formula & symmetry & method & result \\
\hline
PbCdAu$_6$ & Pmm2, No. 25 & MS-PBEl & cell volume V (Z = 1) 150.5 Å³ \\
K$_2$GeTeS$_2$ & C2/m, No. 12 & r²SCAN+rVV10 & volume of the unit cell (24 atoms) 734.4 Å³ \\
CoIr2Ga4 & R-3m & r2SCAN meta-GGA & cell volume (hexagonal axes) 308.3 Å³; number of atoms in the cell 21; volume per atom 14.68 Å³ \\
AlInAg$_2$Te$_4$ & I$\bar{4}$, No. 82 & r²SCAN+rVV10 & unit-cell volume 509.0 Å³; number of formula units Z 2 \\
SnSiGe2 & R3m & DFT (PBE) & volume of the conventional unit cell (hexagonal axes) 311.4 Å³; number of formula units Z 3 \\
chalcopyrite CuGaTe2 & I-42d & r2SCAN meta-GGA & volume of the unit cell 437.3 Å³; number of formula units Z 4 \\
AlCu$_2$Sc$_2$ & P4/mbm, No. 127 & r2SCAN meta-GGA & conventional cell volume (Z = 2) 169.6 Å³ \\
Zn$_3$Ni$_2$Hf$_2$ & C2/m, No. 12 & MACE-MPA-0 (machine-learned potential) & volume of the conventional unit cell (14 atoms) 213.4 Å³; volume per atom 15.24 Å³ \\
Nb$_3$Si$_5$C$_4$Ge$_4$ & Pm, No. 6 & PET-OMat-S (machine-learned potential) & unit cell volume 227.6 Å³; number of formula units Z 1 \\
AlYN$_2$ & R$\bar{3}$m, No. 166 & DFT (PBEsol) & unit-cell volume (hexagonal axes) 135.4 Å³; number of formula units Z 3; volume per atom 11.28 Å³ \\
PtRu3GeSi3 & Pm & DFT (PBE) & unit cell volume 114.7 Å³; number of formula units Z 1; volume per atom 14.34 Å³ \\
P$_4$SeTe$_5$ & C2/m, No. 12 & PET-OMat-S (machine-learned potential) & volume of the conventional unit cell 526.1 Å³; number of atoms in the cell 20; volume per atom 26.31 Å³ \\
Cu3AsSe4 & Pmm2 & PET-OMat-S (machine-learned potential) & volume of the conventional unit cell (8 atoms) 178.4 Å³ \\
AlGa3PAs2Sb & P1 & HSE06 hybrid DFT & cell volume 189.2 Å³; number of formula units Z 1 \\
La$_3$Se$_4$ & I$\bar{4}$3d, No. 220 & r2SCAN meta-GGA & volume of the conventional unit cell 754.0 Å³; number of atoms in the cell 28; volume per atom 26.93 Å³ \\
Ga10P8SbAs & Pm & GFN1-xTB (tight binding) & unit cell volume 464.7 Å³; number of atoms in the cell 20 \\